Calculated properties

Mo17Ti3FeNiS39 (space group No. 1) by r2SCAN → G 29 GPa, Young's modulus (Y) 73 GPa
InZn2Mg3 (space group No. 123) by r2SCAN → ε_1 at 633 nm -19, absorptive part ε_2 of the complex permittivity for 633 nm light 14
AuRhMg4La2 (space group No. 38) by r2SCAN → absorptive part of the interband relative permittivity at 3 eV 9.4, absorptive part of the interband relative permittivity at 5 eV 4.7
Ti4FeS8 (space group No. 12) by r2SCAN → density of states at the Fermi level 0.44 per eV per atom
SnS2 (space group No. 227), Sn-on-S antisite defect by r2SCAN with HSE06 band edges (remark: further charges may be stable) → PL FWHM (300 K, hole capture, initial charge +2) 0.40 eV
NbCu2SmSr2O8 (space group No. 140) by r2SCAN → average volume per atom 12.4 Å³/atom
ZnRh5V4 (space group No. 123) by r2SCAN → density of states at the Fermi level 0.70 per eV per atom
Ni6CoFe (space group No. 63), under biaxial strain of +0.5% in the (010) plane by MACE-MPA-0 (machine-learned potential) → average volume per atom 11.1 Å³/atom
amorphous 60.2SiO2–26.1MgO–10.8Y2O3–2.8B2O3 (mol%) by r2SCAN (remark: a learned potential made the glass) → zero-frequency dielectric constant 8.087
PtNi8As2 (space group No. 8) by r2SCAN → PDOS(E_F) of nickel 3d orbitals per eV per atom of Ni 0.86, PDOS(E_F) of platinum 5d orbitals per eV per atom of Pt 1.05, PDOS(E_F) of arsenic 4s orbitals per eV per atom of As 0.076, PDOS(E_F) of arsenic 4p orbitals per eV per atom of As 0.25
Ag2In2SeS3 (space group C2), In on Ag's site, in the growth that favours it most by r2SCAN+rVV10 with HSE06 band edges (remark: further charges may be stable) → formation energy E_f of the defect with charge +2 for a Fermi level at the top of the valence band -0.66 eV, formation energy E_f of the defect with charge 0 for a Fermi level at the top of the valence band 1.81 eV
ScMg2 (space group No. 227) by HSE06 (remark: without LO-TO splitting) → ω_max(Γ) 391 cm^-1
EuLiSiO4 (space group No. 14) by r2SCAN → average Bader volume of Li 3.2 Å³, average Bader volume of Eu 15.2 Å³, average Bader volume of Si 2.8 Å³, average Bader volume of O 16.3 Å³
τ-MnAl (space group P4/mmm) by r2SCAN → formation energy per atom -0.33 eV per atom; vs experiment: MnAl (phase not stated): formation enthalpy = -43.4 kJ/mol
Ti2Zr2C3 (space group No. 12) by r2SCAN → absorptive part of the interband relative permittivity at 3 eV 12, absorptive part of the interband relative permittivity at 5 eV 9.6
TlRbHgTe (space group F-43m) by PBEsol → average volume per atom 33.7 Å³/atom